Computed values

* Ba2Sr3Ga2 (C2/m): r2SCAN magnetic moment 0.0 μB/atom